AgCrZrS4 [#74] by r²SCAN -> net moment 0.00 μB/formula unit
PdAu [P-6m2] by r²SCAN -> net moment 0.00 μB/formula unit
KVH3 [#221] by LDA (VWN) -> net moment 0.00 μB/formula unit
GeCr2O4 [Fd-3m] by PBE (remark: not the ground state) -> net moment 6.00 μB/formula unit
Sc3HgN [Pm-3m] by r²SCAN -> net moment 0.00 μB/formula unit
Ba2Ge2H [#59] by r2SCAN+rVV10 -> net moment 0.31 μB/formula unit
Mg4SnAs4 [#63] by r2SCAN+rVV10 -> net moment 0.00 μB/formula unit
Cs2Pt3Se4 [#69] by HSE06 -> net moment 0.00 μB/formula unit
Pt5Te4 [#14] by r²SCAN -> net moment 0.00 μB/formula unit
Rb2TeO3 [P-3] by r²SCAN -> net moment 0.00 μB/formula unit
TiFeAs [#62] by r²SCAN -> net moment 0.00 μB/formula unit
AgCoP [#129] by r2SCAN+rVV10 (remark: another spin order may be lower) -> net moment 0.62 μB/formula unit
FeIr4 [#12] by PBEsol+SOC -> net moment 0.00 μB/formula unit
Nd2Fe2O3Se2 [#139] by PBEsol (remark: other calculations of this phase find no net moment) -> net moment 13.03 μB/formula unit
LiCaAs [Pnma] by r²SCAN -> net moment 0.00 μB/formula unit
Ra3Ba4O2(O2)5 [#139] by HSE06 -> net moment 0.00 μB/formula unit
CdIn4Sb4Se [#44] by HSE06+D3 -> net moment 0.00 μB/formula unit
CuMgPdO4 [#74] by r2SCAN+U -> net moment 0.00 μB/formula unit
TiVO4 [#12] by AM05 -> net moment 1.00 μB/formula unit
Eu3O4Br [#63] by r2SCAN+rVV10 -> net moment 18.0 μB/formula unit
pyrochlore La2Ce2O7 by r²SCAN -> net moment 0.00 μB/formula unit
Hf3SiO8 [#5] by r²SCAN -> net moment 0.00 μB/formula unit
MgZrCo4 [#216] by PBEsol+SOC -> net moment 3.58 μB/formula unit
Zn5S3F4 [C2221] by r2SCAN+rVV10 -> net moment 0.00 μB/formula unit